HfPdGa2 (Cmcm) | r2SCAN | magnetic moment: 0.00 μB/formula unit